| Formula | Symmetry | Functional | Conventional cell volume (10 atoms) [Å³] |
|---|---|---|---|
| trigonal AlGaSi2O6 | No. 157 | r²SCAN | 113.7 |